Simulation summary

* Hg3WN4 (I-42m, no. 121): PET-OMAD-S (machine-learned potential) unit cell volume 250.3 Å³, number of atoms in the cell 16
* LiUFe4P4 (Cmmm, no. 65): DFT-PBEsol cell volume V (20 atoms) 253.9 Å³
* TiTaW2Mo4 (R-3m): DFT-PBEsol unit cell volume (hexagonal axes) 374.8 Å³, number of formula units Z 3
* ordered ZrNbAl0.75Ga0.25 (Amm2, no. 38): DFT-PBEsol cell volume V 451.7 Å³, number of atoms in the cell 24
* 1T-HfTe2 (P-3m1): r²SCAN+D3 unit cell volume (3 atoms) 92.58 Å³
* C8H18N2Te4 (C2/m, no. 12): CHGNet 0.3.0+D3(BJ) (machine-learned potential) (remark: doubtful: it relaxed to a cell whose proportions differ from the given one's by over 8%) volume of the unit cell (Z = 2) 748.6 Å³
* MgV2Br6 (C2/m, no. 12): r²SCAN+D3(BJ) (remark: not the ground state) volume of the unit cell 464.9 Å³, number of atoms in the cell 18, volume per atom 25.83 Å³
* Fe2PtPd (P4/mmm): DFT-PBEsol cell volume V (4 atoms) 53.14 Å³, volume per atom 13.28 Å³
* Cs2Ag2GeS4 (Fddd, no. 70): r²SCAN+rVV10 unit-cell volume 2250 Å³, number of formula units Z 8
* Li2BiIrO6 (R3, no. 146): DFT (r2SCAN) unit cell volume (hexagonal axes) 326.7 Å³, number of atoms in the cell 30
* TmAgF4 (Pmn2_1, no. 31): DFT (r2SCAN) unit cell volume 154.9 Å³, number of atoms in the cell 12
* Hg6ZnS2Se5 (R3m, no. 160): vdW-DF-cx unit cell volume (hexagonal axes, Z = 3) 1164 Å³